DFT results

Ba4Y2Cu5FeO14 (Cmmm) / r2SCAN+U / closest Fe–O contact distance 1.83 Å / closest Cu–O contact distance 1.86 Å / closest Y–O contact distance 2.39 Å / closest Ba–O contact distance 2.73 Å
Na2Ni(CN)4·3H2O (P-1) / r2SCAN+rVV10 / closest O–H contact distance 0.97 Å / closest C–N contact distance 1.16 Å / closest Ni–C contact distance 1.83 Å / closest Na–O contact distance 2.35 Å
Bi2MnScO6 (C2/c) / r2SCAN+U / closest Mn–O contact distance 1.92 Å / closest Sc–O contact distance 2.03 Å / closest Bi–O contact distance 2.17 Å
Sr4CdF10 (I4/m) / r2SCAN / closest Cd–F contact distance 2.39 Å / closest Sr–F contact distance 2.48 Å
Fe3NiRh2 (Cmmm) / r2SCAN / closest Fe–Ni contact distance 2.48 Å / closest Fe–Rh contact distance 2.55 Å
Rb2ThTeO6 (Fm-3m) / r2SCAN / closest Te–O contact distance 1.95 Å / closest Th–O contact distance 2.31 Å / closest Rb–O contact distance 3.01 Å
Rb2LaInBr6 (P21/c) / r2SCAN+rVV10 / closest La–Br contact distance 2.93 Å / closest In–Br contact distance 3.19 Å / closest Rb–Br contact distance 3.39 Å
Ba3Rh2 (R-3) / r2SCAN / first-neighbor distance r(Rh–Rh) 2.76 Å / closest Ba–Rh contact distance 3.03 Å
CeAgBr4 (P2/m) / r2SCAN+rVV10 / closest Ag–Br contact distance 2.87 Å / closest Ce–Br contact distance 2.87 Å
Ca4GeBr4 (C2/m) / r2SCAN+rVV10 / closest Ca–Ge contact distance 2.81 Å / closest Ca–Br contact distance 2.97 Å
Mg3Rh2Au (Cmmm) / r2SCAN / closest Mg–Rh contact distance 2.67 Å / closest Mg–Au contact distance 2.72 Å
MgAlGe (Pnma) / r2SCAN / closest Al–Ge contact distance 2.59 Å / closest Mg–Ge contact distance 2.81 Å
KPtIO6 (P312) / r2SCAN / closest I–O contact distance 1.91 Å / closest Pt–O contact distance 2.01 Å / closest K–O contact distance 2.72 Å
MnAlGe (Cm) / r2SCAN / closest Mn–Ge contact distance 2.63 Å / closest Mn–Al contact distance 2.66 Å
Cs3Ba(AsO4)2 (C2/m) / r2SCAN / closest As–O contact distance 1.69 Å / closest Ba–O contact distance 2.63 Å / closest Cs–O contact distance 2.94 Å
Zr3C2As (P63/mmc) / r2SCAN / closest Zr–C contact distance 2.32 Å / closest Zr–As contact distance 2.75 Å
BaSrNbO4 (I4mm) / r2SCAN / closest Nb–O contact distance 2.02 Å / closest Ba–O contact distance 2.54 Å / closest Sr–O contact distance 2.55 Å
MgPt2In4 (R-3m) / r2SCAN / closest Mg–Pt contact distance 2.67 Å / closest Pt–In contact distance 2.74 Å
BaCuO2 (C2/m) / r2SCAN+U / closest Cu–O contact distance 1.73 Å / closest Ba–O contact distance 2.67 Å
Pd3Au2Sb (Cmmm) / r2SCAN / closest Pd–Sb contact distance 2.73 Å / closest Pd–Au contact distance 2.83 Å
Y4AlSb (F-43m) / r2SCAN / closest Y–Sb contact distance 3.03 Å / closest Y–Al contact distance 3.13 Å
KNaTl2I4 (P2/m) / r2SCAN+rVV10 / closest Na–I contact distance 3.29 Å / closest K–I contact distance 3.41 Å / closest Tl–I contact distance 3.44 Å
La3Rh7Au2 (R-3m) / r2SCAN / first-neighbor distance r(Rh–Rh) 2.67 Å / closest Rh–Au contact distance 2.76 Å / closest La–Rh contact distance 3.05 Å / closest La–Au contact distance 3.12 Å
Hf4In2BN (P-3m1) / r2SCAN / closest Hf–N contact distance 2.26 Å / closest Hf–B contact distance 2.31 Å / closest Hf–In contact distance 3.10 Å